Within MACE-MPA-0 (machine-learned potential), tetragonal In2Ir3LiMg2 in P-4m2 is found to have a unit cell volume of 131.4 Å³ and a number of formula units Z of 1.
Within PET-OMat-S (machine-learned potential), tetragonal Zn3IrLa4 in P4/mmm is found to have a unit cell volume of 205.9 Å³ and a number of atoms in the cell of 8.
Within PBE, orthorhombic Fe2O3 in Pbcn is found to have a conventional cell volume of 318.0 Å³, a number of atoms in the cell of 20 and a volume per atom of 15.90 Å³.
Within PET-OMAD-S (machine-learned potential), trigonal WNb6C2P5 in P3m1 is found to have a conventional cell volume of 196.9 Å³, a number of atoms in the cell of 14 and a volume per atom of 14.06 Å³.
monoclinic MnLi2O2F in Cc was studied in CHGNet 0.3.0 (machine-learned potential), where its cell volume equals 223.9 Å³ and its number of atoms in the cell equals 24.
Within PBEsol, MnP-type IrSi in Pnma is found to have a unit cell volume (Z = 4) of 112.3 Å³.
RuRh3 in I4/mmm was studied in PBEsol, where its unit cell volume (Z = 4) equals 215.3 Å³.
cubic GaNi2S4 in Fd-3m was studied in PBEsol, where its volume of the conventional unit cell equals 899.3 Å³ and its number of formula units Z equals 8.
Within r²SCAN+rVV10, KNiO2 in Cmcm is found to have a volume of the conventional unit cell (Z = 4) of 266.7 Å³.
trigonal ScGaIn4N6 in P3 was studied in LAK, where its unit cell volume equals 181.9 Å³ and its number of formula units Z equals 1.
Within r2SCAN, tetragonal Ag3MgBa2As4 in P-4m2 is found to have a cell volume (10 atoms) of 237.1 Å³.
orthorhombic HgCd3SeS3 in Imm2 was studied in r2SCAN, where its unit cell volume equals 846.9 Å³, its number of formula units Z equals 4 and its volume per atom equals 26.47 Å³.